## MgS (#129)
MACE-MPA-0+D3(BJ) (machine-learned potential) results
remark: doubtful: it relaxed to a cell whose proportions differ from the given one's by over 8%
volume of the unit cell (4 atoms): 74.34 Å³

## La5MgAl4 (P4/mmm)
r2SCAN meta-GGA results
unit cell volume (Z = 1): 285.2 Å³
volume per atom: 28.52 Å³

## Cd$_{6}$Zn$_{2}$Se$_{5}$Te$_{3}$ (#156)
Stillinger-Weber (force field) results
unit-cell volume: 456.1 Å³
number of formula units Z: 1

## Hf$_{2}$FeCo$_{3}$Ni$_{3}$ (#1)
r2SCAN meta-GGA results
unit-cell volume: 115.0 Å³
number of formula units Z: 1

## C2F6S (P21/m)
BEEF-vdW results
volume of the unit cell (18 atoms): 258.2 Å³
volume per atom: 14.35 Å³

## MgYLuO$_{4}$ (#107)
DFT (PBE) results
conventional cell volume: 168.4 Å³
number of atoms in the cell: 14

## alpha-BiI (#12)
PBE+D3(BJ) results
volume of the conventional unit cell: 1251 Å³
number of atoms in the cell: 32

## Sr2Fe2Ni5F18 (P-1)
PBE+U results
unit cell volume: 340.5 Å³
number of atoms in the cell: 27
volume per atom: 12.61 Å³

## K$_{4}$Ba$_{4}$Hg$_{4}$BiSb$_{3}$ (#215)
r2SCAN meta-GGA results
unit cell volume (16 atoms): 580.0 Å³
volume per atom: 36.25 Å³

## Pb$_{4}$CdSe$_{2}$Te$_{3}$ (#160)
HSE06 hybrid DFT results
conventional cell volume (hexagonal axes): 930.6 Å³
number of atoms in the cell: 30

## GeCSe4 (C2/m)
DFT (PBEsol) results
unit-cell volume (Z = 4): 633.7 Å³
volume per atom: 26.41 Å³

## ordered Ti$_{0.5}$Zr$_{0.5}$Mo$_{2}$ (#216)
MACE-MPA-0 (machine-learned potential) results
unit cell volume (24 atoms): 421.8 Å³

## BaPd$_{4}$As$_{3}$ (#123)
r2SCAN meta-GGA results
unit cell volume: 164.0 Å³
number of atoms in the cell: 8

## CrGe$_{2}$ (#180)
CHGNet 0.3.0 (machine-learned potential) results
unit cell volume (Z = 3): 131.2 Å³

## KCdAsO4 (R-3)
r2SCAN meta-GGA results
unit-cell volume (hexagonal axes): 715.7 Å³
number of atoms in the cell: 42

## KBaTi$_{2}$O$_{6}$ (#25)
MACE-MPA-0 (machine-learned potential) results
unit-cell volume (10 atoms): 129.4 Å³